Calculated properties

Compound; Space group; Method; Result
CdSiF6; #148; r2SCAN+D4+SOC; "unit cell volume (hexagonal axes, 24 atoms) 288.2 Å³; volume per atom 12.01 Å³"
BiInSb2S6; R3m; r2SCAN+D3(BJ)-ATM; "unit cell volume (hexagonal axes) 732.7 Å³; number of formula units Z 3; volume per atom 24.42 Å³"